With r²SCAN, we obtain for KN2 (C2/m) a unit cell volume of 110.9 Å³ and a number of atoms in the cell of 6. Calculations on half-Heusler LaPdBi with LDA yield a unit cell volume (12 atoms) of 312.7 Å³. Calculations on Co2NiSiO4 (Fmm2) with PBEsol (remark: doubtful: it relaxed to a cell whose proportions differ from the given one's by over 8%) yield a conventional cell volume of 330.5 Å³ and a number of atoms in the cell of 32. Calculations on Y4InZn (P4/mmm) with PBEsol yield a unit-cell volume of 158.4 Å³ and a number of formula units Z of 1. Calculations on Pb2HfNbO6 (P4/mmm) with PBEsol yield a volume of the conventional unit cell of 135.9 Å³ and a number of formula units Z of 1. Calculations on Sc2Pb (P4/nmm) with PET-MAD-S 1.6 (machine-learned potential) yield a unit cell volume of 146.9 Å³ and a number of atoms in the cell of 6. With PET-OMat-S (machine-learned potential), we obtain for La4Zr3TiBi2Sb2 (C2) a unit cell volume of 682.4 Å³, a number of atoms in the cell of 24 and a volume per atom of 28.43 Å³. With r2SCAN+D4, we obtain for CsRbAg2S2 (P4mm) a unit-cell volume of 159.2 Å³ and a number of formula units Z of 1. With r2SCAN+rVV10, we obtain for BaZrP2 (R-3m) a unit cell volume (hexagonal axes) of 296.8 Å³ and a number of formula units Z of 3. With PBE+D3(BJ), we obtain for As2Se3 (P21/c) a unit cell volume of 478.8 Å³, a number of formula units Z of 4 and a volume per atom of 23.94 Å³. With r²SCAN, we obtain for LuVMo2 (P2/m) a volume of the unit cell of 68.13 Å³ and a number of atoms in the cell of 4. Calculations on Zr6CuSn (Fm-3m) with r²SCAN yield a volume of the conventional unit cell of 674.6 Å³ and a number of atoms in the cell of 32. With r2SCAN+U, we obtain for CuCdO2 (P2/c) a volume of the unit cell (Z = 6) of 280.1 Å³ and a volume per atom of 11.67 Å³. Calculations on HfNbCN (P4/mmm) with PBE yield a unit cell volume (4 atoms) of 46.14 Å³. With MS2, we obtain for LiBaAs (P63/mmc) a unit cell volume of 161.3 Å³, a number of atoms in the cell of 6 and a volume per atom of 26.89 Å³. With rev-vdW-DF2, we obtain for SnCuS2 (P4mm) a cell volume V (Z = 1) of 80.13 Å³. Calculations on B2 MgY with PBEsol yield a cell volume V of 53.06 Å³, a number of atoms in the cell of 2 and a volume per atom of 26.53 Å³. With r2SCAN+rVV10, we obtain for reedmergnerite (NaSi3BO8) a unit cell volume of 289.6 Å³ and a number of atoms in the cell of 26. With PBE, we obtain for V9Au2Al (Pmmm) a cell volume V of 341.8 Å³ and a number of formula units Z of 2. With PET-MAD-S 1.6 (machine-learned potential), we obtain for Cu2AgZn (P4mm) a volume of the unit cell (4 atoms) of 53.85 Å³. With PET-OMat-S (machine-learned potential), we obtain for MgNiFe4O8 (F-43m) a unit cell volume (Z = 4) of 572.8 Å³ and a volume per atom of 10.23 Å³. Calculations on CrMo2Si (Ama2) with HSE12s+SOC yield a cell volume V (Z = 4) of 212.0 Å³. Calculations on Hg3Cd5S8 (R3m) with PBEsol yield a unit cell volume (hexagonal axes) of 1197 Å³ and a number of formula units Z of 3. With r2SCAN+rVV10, we obtain for SrV2O6 (C2/m) a unit cell volume (Z = 2) of 262.3 Å³. With r²SCAN, we obtain for WGeSi2O8 (P3m1) a unit cell volume (12 atoms) of 256.5 Å³. Calculations on monoclinic Rb2MoO4 with r²SCAN yield a conventional cell volume of 567.0 Å³ and a number of atoms in the cell of 28. With optB88-vdW, we obtain for 2H-SiC (P63mc) a unit cell volume of 42.05 Å³ and a number of formula units Z of 2. Calculations on Ba2Sb2O7 (C2/m) with PBEsol yield a volume of the conventional unit cell (Z = 2) of 436.0 Å³. Calculations on NaLaSe2 (R-3m) with MS0 yield a cell volume V (hexagonal axes) of 340.9 Å³ and a number of formula units Z of 3. Calculations on BaCaRu2O6 (Imm2) with PBE yield a conventional cell volume (20 atoms) of 252.2 Å³. With LDA, we obtain for Rh3Si (P4/mmm) (remark: doubtful) a unit cell volume (4 atoms) of 51.49 Å³. With r²SCAN, we obtain for CdMg6Se3Te4 (R3m) a unit cell volume (hexagonal axes) of 1284 Å³, a number of atoms in the cell of 42 and a volume per atom of 30.58 Å³.